Simulation summary

GGA-PBEsol predicts that SrScO (Cmcm) has an enthalpy of formation of -2.0 eV/atom. r²SCAN gives Co$_{3}$Sn$_{4}$Ge$_{3}$ (Im$\bar{3}$m) an enthalpy of formation of 0.2 eV/atom. r²SCAN+rVV10 gives V4SiTe4 (Pbam) an enthalpy of formation of -0.5 eV/atom. r²SCAN+rVV10 gives Ga8Ge2As8H9Cl8F (P3m1) an enthalpy of formation of -0.6 eV/atom. r²SCAN predicts that PdSe (P42/mmc) has an enthalpy of formation of -0.4 eV/atom. r²SCAN+U+rVV10 gives TlCoScCl6 (C2) an enthalpy of formation of -1.7 eV/atom. SevenNet-l3i5 (machine-learned potential) gives KTlZn2P2 (P-3m1) an enthalpy of formation of -0.3 eV/atom. HSE gives HfV$_{2}$TaC$_{4}$ (Pmm2) an enthalpy of formation of -0.6 eV/atom. HSE predicts that Mg$_{3}$SrO$_{4}$ (Cmmm) has an enthalpy of formation of -2.6 eV/atom. r²SCAN gives Zr6ZnTe2 (P-62m) an enthalpy of formation of -0.6 eV/atom. r²SCAN+rVV10 gives Ca$_{2}$AuSb (P4/mmm) an enthalpy of formation of -0.9 eV/atom. PET-OMat-S (machine-learned potential) predicts that ScIr$_{2}$In (P4/mmm) has an enthalpy of formation of -0.6 eV/atom. r²SCAN gives AgMg3S4 (Pm-3m) an enthalpy of formation of -1.3 eV/atom. GGA-PBEsol predicts that La$_{2}$HfO$_{5}$ (C2/c) has an enthalpy of formation of -3.5 eV/atom. r²SCAN predicts that CaPd$_{2}$Al$_{3}$ (P6/mmm) has an enthalpy of formation of -0.8 eV/atom. r²SCAN predicts that MgCd$_{6}$SeTe$_{6}$ (R3m) has an enthalpy of formation of -0.7 eV/atom. r²SCAN+rVV10 gives Ca$_{2}$AcUS$_{6}$ (R3) an enthalpy of formation of -2.1 eV/atom. r²SCAN+D3 gives L10 PtHg an enthalpy of formation of 0.0 eV/atom. SCAN predicts that CsSrP (P4/nmm) has an enthalpy of formation of -0.9 eV/atom. vdW-DF-C09 gives a sheet of W2SnS5Te (Cm) (1 layer) (remark: doubtful: it includes the strain energy of another functional's geometry) an enthalpy of formation of -0.5 eV/atom. r²SCAN gives HfNb2O7 (Pa-3) an enthalpy of formation of -3.1 eV/atom. r²SCAN gives Y2Pt4Ga3Al (P-4m2) an enthalpy of formation of -1.1 eV/atom. r²SCAN gives MgTa$_{4}$Pt$_{5}$ (P4/mmm) an enthalpy of formation of -0.7 eV/atom. r²SCAN gives BaZn$_{2}$GeSi (I4mm) an enthalpy of formation of -0.4 eV/atom. LDA predicts that BaScSi (P4/nmm) has an enthalpy of formation of -0.5 eV/atom. In experiments on PbO (P4/nmm), the formation enthalpy is -219 kJ/mol (litharge, 298 K). vdW-DF-cx predicts that α-PbO has an enthalpy of formation of -1.1 eV/atom. PET-OMat-S (machine-learned potential) gives NbIrSi$_{2}$ (Pmc2$_{1}$) an enthalpy of formation of -0.4 eV/atom. r²SCAN+rVV10 predicts that ReC2O2I2 (R-3) has an enthalpy of formation of -0.5 eV/atom. SevenNet-0 (machine-learned potential) gives MnPt$_{4}$Ni$_{4}$ (I4/mmm) an enthalpy of formation of -0.1 eV/atom. r²SCAN predicts that A15 W$_{3}$Si has an enthalpy of formation of -0.1 eV/atom. r²SCAN gives Fr$_{3}$Sr$_{2}$F$_{7}$ (I4/mmm) an enthalpy of formation of -3.5 eV/atom. optB86b-vdW gives Cs$_{2}$MnI$_{6}$ (Fm$\bar{3}$m) (remark: doubtful: it includes the strain energy of another functional's geometry) an enthalpy of formation of -1.3 eV/atom.